r²SCAN + spin-orbit coupling run on CuLiO (space group I4/mmm), conduction electrons finished: Seebeck coefficient at 600 K (doping 1e+18 per cm³) = -582 μV/K, Seebeck coefficient at 600 K (doping 1e+19 per cm³) = -385 μV/K, Seebeck coefficient at 600 K (doping 1e+20 per cm³) = -198 μV/K, Seebeck coefficient at 600 K (doping 1e+21 per cm³) = -74 μV/K
hybrid DFT (HSE06) run on W2Sc3Se (space group Immm) finished: density of states within about 0.2 eV of the Fermi level = 0.769 states/eV per atom
DFT (r2SCAN) run on SrCuNiZn2 (space group Cmcm), on the lattice of SrNiAuZn2 finished: density of states within about 0.2 eV of the Fermi level = 0.524 states/eV per atom
r²SCAN+rVV10 shifted to the HSE06 gap run on GeO (germanium monoxide) (space group Pbcm) finished: refractive index at 589 nm (along a) = 2.34, refractive index at 589 nm (along b) = 2.41, refractive index at 589 nm (along c) = 2.55 [experiment: GeO (amorphous): refractive index 1.78]
DFT (r2SCAN) run on Mn5Si2 (space group P41212) finished: highest phonon frequency = 428 cm-1, mean phonon frequency = 227 cm-1, Debye temperature of the mean phonon frequency = 436 K, widest phonon gap = 18 cm-1, zero point energy = 42.3 meV/atom, isochoric specific heat at 298 K = 0.473 J/(g K)
DFT (r2SCAN) run on AlNb5 (space group Cmmm) finished: volume = 18 Å³ per atom
DFT (r2SCAN) run on Ru2Ca2O7(110) surface (space group Fd-3m) (remark: may be polar) finished: surface energy = 1.3 J/m²
r²SCAN+rVV10 run on C16H16BFeP (space group P-1) finished: mean electron effective mass = 17.00 electron masses
r²SCAN shifted to the HSE06 gap run on KGdP2O7 (space group C2) finished: refractive index at 589 nm (at 27° from c) = 1.59, refractive index at 589 nm (at 36° from a) = 1.60, refractive index at 589 nm (along b) = 1.61
DFT (r2SCAN) run on TiSi2C3 (space group P3m1), using the TaSi2C3 cell parameters (remark: without LO-TO splitting) finished: highest zone-center phonon frequency = 788 cm⁻¹
r²SCAN+rVV10 run on Mg3Sb2(01-11) on Cu2CdGeTe4(001), fit 2 finished: work of separation = 0.549 J/m², shortest distance across = 2.53 Å, interface dipole = -0.00638 eV
r²SCAN+rVV10 with HSE06 band edges run on Cmcm ZrGe2(001) on I-42d AgAlTe2(110), fit 3 (remark: this method failed a lab check: a barrier's change between two metals on one substrate) finished: electron barrier = 1.09 eV, hole barrier = 0.872 eV
DFT (r2SCAN) run on In3ScS6 (space group R3) finished: largest Pockels coefficient = 1.32 pm/V, largest n3r = 28.6 pm/V, largest n3r over the permittivity along the field = 1.55 pm/V
DFT (r2SCAN) run on Sn4Ir4Sr3(110) surface (space group I-43m), a half-occupied layer of Sr termination above Sn finished: work function = 2.6 eV
DFT (r2SCAN) run on NbTiMnN2 (space group P4/nmm) finished: calculated band gap = 0.0 eV
DFT (r2SCAN) run on CdSb2Se4 (space group C2/m) finished: net magnetic moment = 0.0 μB per atom
r²SCAN + spin-orbit coupling run on CeNa3Cl7 (space group Cm) finished: valence spin splitting = 0.00 meV, conduction spin splitting = 12 meV
HSE06 with r²SCAN's spin-orbit shift run on bilayer with MgPSe3 on top of MoSeS finished: calculated lower sheet's gap = 1.94 eV, calculated upper sheet's gap = 3.04 eV
DFT (r2SCAN) run on CoRuRh6 (space group P4/mmm) finished: bulk modulus = 273 GPa
rVV10 run on 3R-Lu2CCl2 finished: lowest optical phonon at the zone centre (negative if imaginary) = 87.47 cm⁻¹
r²SCAN + spin-orbit coupling run on Co3Ni2Ir4 (space group C2/m) finished: orbital moments (spins along [0.15 0 1], Ni) = 0.054 μB
r²SCAN + spin-orbit coupling run on Fe2P-type Pt2Ge, conduction electrons (remark: The undoped crystal's own electrons and holes change the coefficient by 10 μV/K or more up to 10²¹ per cm³ at 300 K, up to 10²¹ at 600 K and up to 10²¹ at 900 K, and the second set's often at heavier doping and lower temperature too. Those values, of which some even have their sign reversed, hang on the overlap, and on giving electrons and holes the same relaxation time. HSE06 gives these bands no gap) finished: Seebeck coefficient at 300 K (doping 1e+18 per cm³) = 3 μV/K, Seebeck coefficient at 300 K (doping 1e+19 per cm³) = 3 μV/K, Seebeck coefficient at 300 K (doping 1e+20 per cm³) = 3 μV/K, Seebeck coefficient at 300 K (doping 1e+21 per cm³) = 3 μV/K
DFT (r2SCAN) run on Zn3Pt3Pd2 (space group Immm) finished: states at Fermi level with spin-orbit coupling = 0.39 per eV per atom
SOGGA run on TiPtZn (space group P4mm) finished: density of states within about 0.2 eV of the Fermi level = 0.798 states/eV per atom
r²SCAN+rVV10 and r²SCAN run on SnZrS4 (space group C2/m) finished: electron Frohlich coupling = 1.34, electron polaron binding = 43 meV, electron polaron mass = 0.59 m_e, hole Frohlich coupling = 2.24, hole polaron binding = 79 meV, mean longitudinal polar phonon = 32 meV
r²SCAN+rVV10 run on InAlTe2 (space group I-42d) finished: mean electron effective mass = 0.37 electron masses
r²SCAN+U run on 15R-barium manganite, neutral vacant oxygen site (VO), O-rich environment, lattice site 18h, frac. coords 0.15 0.85 0.6 finished: change of net moment = 0.0 μB
DFT (LDA) run on InV3N (space group Cmcm) (remark: doubtful: it includes the strain energy of another functional's geometry) finished: formation energy = -0.6 eV per atom
r²SCAN + spin-orbit coupling run on VAs2 (space group C2/m), holes (remark: The undoped crystal's own electrons and holes change the coefficient by 10 μV/K or more up to 10²¹ per cm³ at 300 K, up to 10²¹ at 600 K and up to 10²¹ at 900 K, and the second set's often at heavier doping and lower temperature too. Those values, of which some even have their sign reversed, hang on the overlap, and on giving electrons and holes the same relaxation time. r2SCAN can close a real gap. HSE06 gives these bands no gap) finished: Seebeck coefficient at 300 K (doping 1e+18 per cm³) = -22 μV/K, Seebeck coefficient at 300 K (doping 1e+19 per cm³) = -21 μV/K, Seebeck coefficient at 300 K (doping 1e+20 per cm³) = -15 μV/K, Seebeck coefficient at 300 K (doping 1e+21 per cm³) = 36 μV/K
DFT (r2SCAN) run on BiTb3Li4S8 (space group R-3m) finished: electron density of states mass = 0.95 m_e, effective density of conduction states at 300 K = 2.3e+19 per cm³, distance to the next conduction band = 0.00 eV, hole mass = 0.73 m_e, hole density of states mass = 2.1 m_e, effective density of valence states at 300 K = 7.6e+19 per cm³
DFT (r2SCAN) run on SrTa2O11P2(0001) surface (space group R-3m) (remark: may be polar) finished: surface energy = 2.1 J/m²
DFT (r2SCAN) run on alpha-copper pyrophosphate finished: mean Bader charge (Cu) = 1.33 e, mean Bader charge (P) = 3.89 e, mean Bader charge (O) = -1.49 e